{"compound": "half-Heusler HfPdSn", "space_group": "F-43m", "method": "r²SCAN", "cell volume V (12 atoms) [Å³]": 252.8}
{"compound": "Li2Pt3Cu2", "space_group": "Ibam, no. 72", "method": "r²SCAN", "unit cell volume [Å³]": 391.2, "number of atoms in the cell": 28}
{"compound": "TiHfV2N4", "space_group": "P3m1, no. 156", "method": "TPSS", "unit cell volume [Å³]": 91.68, "number of formula units Z": 1}
{"compound": "YIr3Si7", "space_group": "R-3c, no. 167", "method": "r²SCAN", "conventional cell volume (hexagonal axes) [Å³]": 1003, "number of formula units Z": 6}
{"compound": "La3PbTe4", "space_group": "Pm-3m", "method": "PET-OMAD-S (machine-learned potential)", "volume of the unit cell (8 atoms) [Å³]": 262.8}
{"compound": "K3AlSe3", "space_group": "P2_1/c, no. 14", "method": "r²SCAN", "cell volume V [Å³]": 873.0, "number of atoms in the cell": 28, "volume per atom [Å³]": 31.18}
{"compound": "Ba2Sc3GaO8", "space_group": "P3, no. 143", "method": "HSE06", "unit-cell volume (Z = 1) [Å³]": 257.8}
{"compound": "MoPd8", "space_group": "I4/mmm, no. 139", "method": "PET-OMAD-S (machine-learned potential)", "unit cell volume [Å³]": 261.3, "number of formula units Z": 2}
{"compound": "LaMnGe", "space_group": "P4/nmm, no. 129", "method": "PBEsol", "unit-cell volume [Å³]": 122.5, "number of atoms in the cell": 6, "volume per atom [Å³]": 20.41}
{"compound": "Ca4HgO5", "space_group": "I4/m", "method": "AM05", "volume of the unit cell (20 atoms) [Å³]": 276.4}
{"compound": "LiBaOH", "space_group": "P4/nmm, no. 129", "method": "PBEsol", "unit cell volume (8 atoms) [Å³]": 113.0}
{"compound": "Zr3Te", "space_group": "P42/n", "method": "r²SCAN", "cell volume [Å³]": 732.8, "number of atoms in the cell": 32, "volume per atom [Å³]": 22.90}
{"compound": "RhPd4In4Ga", "space_group": "R3m", "method": "HSE06+D3", "cell volume V (hexagonal axes) [Å³]": 476.7, "number of atoms in the cell": 30}
{"compound": "Gd2W4O15", "space_group": "P-1, no. 2", "method": "r²SCAN", "unit cell volume [Å³]": 624.5, "number of formula units Z": 2}
{"compound": "ScZnGa", "space_group": "Pnma", "method": "r²SCAN", "unit-cell volume (Z = 4) [Å³]": 207.6}
{"compound": "CsTcH2F8", "space_group": "P-1, no. 2", "method": "r²SCAN", "unit-cell volume [Å³]": 185.8, "number of atoms in the cell": 12}
{"compound": "SnF2", "space_group": "Fm-3m, no. 225", "method": "SevenNet-l3i5 (machine-learned potential)", "cell volume (12 atoms) [Å³]": 204.6}
{"compound": "o-HfO2", "space_group": "Pca2_1, no. 29", "method": "PBE", "cell volume (12 atoms) [Å³]": 135.5}
{"compound": "SrBe3O4", "space_group": "P-62c, no. 190", "method": "r²SCAN", "cell volume [Å³]": 162.6, "number of atoms in the cell": 16}
{"compound": "half-Heusler MnPtSn", "method": "TM", "unit cell volume [Å³]": 231.1, "number of atoms in the cell": 12}
{"compound": "Ba3Pd3Zn3GaSi2", "space_group": "Cm, no. 8", "method": "PBEsol", "cell volume [Å³]": 554.8, "number of formula units Z": 2, "volume per atom [Å³]": 23.12}
{"compound": "Sn2GeC", "space_group": "P3m1, no. 156", "method": "PET-OMAD-S (machine-learned potential)", "unit cell volume (Z = 1) [Å³]": 86.38}
{"compound": "CaPdCu4", "space_group": "P-6m2, no. 187", "method": "r²SCAN", "unit cell volume [Å³]": 91.92, "number of formula units Z": 1}
{"compound": "Mo3Cu", "space_group": "Cmmm, no. 65", "method": "r²SCAN", "volume of the unit cell [Å³]": 118.3, "number of atoms in the cell": 8}
{"compound": "TlS", "space_group": "P2_1/c, no. 14", "method": "r2SCAN+rVV10", "unit cell volume [Å³]": 451.2, "number of formula units Z": 8}
{"compound": "HfNbCN", "space_group": "P-6m2", "method": "PBEsol", "unit cell volume [Å³]": 52.93, "number of atoms in the cell": 4}
{"compound": "Ca6ZnCoTi2O12", "space_group": "R32, no. 155", "method": "SevenNet-l3i5 (machine-learned potential)", "unit-cell volume (hexagonal axes, Z = 3) [Å³]": 818.2, "volume per atom [Å³]": 12.40}
{"compound": "scheelite-type CaMoO4", "space_group": "I4_1/a, no. 88", "method": "r2SCAN+U", "volume of the conventional unit cell (24 atoms) [Å³]": 311.0}
{"compound": "K2VBr2F4", "space_group": "Fmmm, no. 69", "method": "r2SCAN+U", "unit cell volume [Å³]": 804.6, "number of atoms in the cell": 36}
{"compound": "Tl13Sb5O2", "space_group": "P-1", "method": "r2SCAN+rVV10", "conventional cell volume (Z = 4) [Å³]": 2296, "volume per atom [Å³]": 28.70}
{"compound": "Ni2Zn2Ge", "space_group": "P-3m1, no. 164", "method": "r²SCAN", "volume of the unit cell [Å³]": 67.25, "number of atoms in the cell": 5, "volume per atom [Å³]": 13.45}
{"compound": "Hf4TiV", "space_group": "Amm2, no. 38", "method": "r²SCAN", "cell volume (12 atoms) [Å³]": 244.4}